According to r2SCAN+rVV10, C4H4N2O3 (P21/c) has an energy above hull of 104 meV/atom, a cohesive energy of 5.08 eV/atom and a density of 1.68 g/cm³.
According to r²SCAN, γ-K5YbMo4O16 has an energy above hull of 0.0 meV/atom, a cohesive energy of 5.26 eV/atom, a density of 3.88 g/cm³ and a formation energy with spin-orbit coupling of -2.405 eV/atom.